C8H7IO (Cc) | DFT-r2SCAN | r2SCAN Eg w/o SOC: 3.03 eV
CrNi2Si3 (Pmc2_1) | DFT-r2SCAN | small-sphere absorption in water over the 400–700 nm range: 10 μm²/μm³ | small-sphere absorption in water over the 700–1350 nm range: 4.2 μm²/μm³